Computed values

Crystal & Space group & Case & Method & Result \\
\hline
Cu3Fe2MgO8 & R-3m & at a temperature of 300 K & r2SCAN+U & size of cubic forces relative to harmonic forces in per cent for classical thermal motion 20; 4ph percentage of the scattering rate of heat-carrying modes 4; coherence contribution to lattice thermal conductivity in percent 6 \\
pyrite-type platinum diphosphide & Pa-3 & at a temperature of 300 K & r²SCAN & size of cubic forces relative to harmonic forces in per cent for classical thermal motion 10; 4ph percentage of the scattering rate of heat-carrying modes 3; coherence contribution to lattice thermal conductivity in percent 0.00 \\
C2PdRb2 & P-3m1 & at a temperature of 300 K & r²SCAN & size of cubic forces relative to harmonic forces in per cent for classical thermal motion 20 \\
Zn3BeS4 & R3m & at 300 K & r²SCAN & size of cubic forces relative to harmonic forces in per cent for classical thermal motion 19; 4ph percentage of the scattering rate of heat-carrying modes 11; coherence contribution to lattice thermal conductivity in percent 2 \\
La4SbSeTe2 & P2/m & at a temperature of 600 K & r2SCAN+rVV10 & size of cubic forces relative to harmonic forces in per cent for classical thermal motion 25; 4ph percentage of the scattering rate of heat-carrying modes 21; coherence contribution to lattice thermal conductivity in percent 4 \\
Ba2Cu2F12Ni & P-1 & at a temperature of 600 K & r2SCAN+U & size of cubic forces relative to harmonic forces in per cent for classical thermal motion 29; 4ph percentage of the scattering rate of heat-carrying modes 16; coherence contribution to lattice thermal conductivity in percent 37 \\
cobalt orthovanadate & Cmc2_1 & at a temperature of 300 K & r2SCAN+U & size of cubic forces relative to harmonic forces in per cent for classical thermal motion 16; 4ph percentage of the scattering rate of heat-carrying modes 4; coherence contribution to lattice thermal conductivity in percent 7 \\
Bi3FeO7 & P2_1 & at a temperature of 300 K & r2SCAN+U & size of cubic forces relative to harmonic forces in per cent for classical thermal motion 16; 4ph percentage of the scattering rate of heat-carrying modes 8; coherence contribution to lattice thermal conductivity in percent 21 \\
Fe2KS3 & Cmcm & at a temperature of 300 K & r²SCAN & size of cubic forces relative to harmonic forces in per cent for classical thermal motion 21; 4ph percentage of the scattering rate of heat-carrying modes 33; coherence contribution to lattice thermal conductivity in percent 12 \\
titanium dioxide(B) & - & at a temperature of 300 K & r²SCAN & size of cubic forces relative to harmonic forces in per cent for classical thermal motion 15; 4ph percentage of the scattering rate of heat-carrying modes 7; coherence contribution to lattice thermal conductivity in percent 9 \\